r2SCAN gives CrFeNi2 (space group I4/mmm) a total magnetic moment per atom of 0.00 μB/atom.
PBEsol gives NbNiCuIn (space group F-43m) (at the lattice parameters of HfNiCuIn) a total magnetic moment per atom of 0.00 μB/atom.
r2SCAN predicts that TiNbMnNi (space group F-43m) has a total magnetic moment per atom of 0.00 μB/atom.
r2SCAN+U+rVV10 gives FeIBr (space group P-1) a total magnetic moment per atom of 0.00 μB/atom.
r2SCAN gives MgRuO4 (space group P21/c) a total magnetic moment per atom of 0.00 μB/atom.
r2SCAN predicts that BeMn3Te4 (space group P-4m2) (under uniaxial strain of +1.5% in the [110] direction) has a total magnetic moment per atom of 0.00 μB/atom.
r2SCAN gives Y2MnNi3P4 (space group P-4m2) a total magnetic moment per atom of 0.00 μB/atom.
r2SCAN predicts that ZrNbB2 (space group Amm2) has a total magnetic moment per atom of 0.00 μB/atom.